Q: What does r2SCAN meta-GGA give for AgScSnSeS2 (Cmcm)?
A: The conduction-band effective mass is 0.52 m0.

Task: estimate the r2SCAN meta-GGA result for Cs2SrSnO4 (I-4).
Answer: conduction-band effective mass 0.43 m0

Task: estimate the r2SCAN meta-GGA result for NaBa4Am3O12 (Im-3m).
Answer: conduction-band effective mass 7.90 m0

Q: What does r2SCAN meta-GGA give for YSbS3 (P21/m) (remark: doubtful)?
A: The conduction-band effective mass is 0.81 m0.

Q: What does r2SCAN meta-GGA give for AcRhPuO6 (P312)?
A: The conduction-band effective mass is 15.00 m0.

Q: What does r2SCAN+D3(BJ)-ATM give for Ag2GaAlO4 (Pmma)?
A: The conduction-band effective mass is 0.43 m0.

Task: estimate the r2SCAN+rVV10 result for CsPuGeS4 (P-1).
Answer: conduction-band effective mass 13.00 m0

Q: What does r2SCAN+U give for K2Fe2O(AsO4)2 (Pnma)?
A: The conduction-band effective mass is 2.70 m0.

Q: What does r2SCAN meta-GGA give for NaTeF5 (sodium pentafluorotellurate(IV)) (Pnma)?
A: The conduction-band effective mass is 1.10 m0.

Q: What does r2SCAN+rVV10 give for Tl2HfBr4Cl2 (C2/m)?
A: The conduction-band effective mass is 1.50 m0.

Task: estimate the r2SCAN meta-GGA result for LaAcNpN4 (I4mm).
Answer: conduction-band effective mass 0.83 m0

Q: What does r2SCAN meta-GGA give for YCuOS (P4/nmm)?
A: The conduction-band effective mass is 0.40 m0.